First-principles data

We ran HSE06 on Fr3Fe2Br8 (space group Cm) and found that its max abs(m) in Fe atomic spheres is 3.93 Bohr magnetons and its max abs(m) in Br atomic spheres is 0.14 Bohr magnetons. We ran HSE06 on CsLaNb₂O₇ (space group Pmc2₁) and found that its calculated lowest direct bandgap is 3.75 eV and its calculated E_g^SOC is 3.71 eV.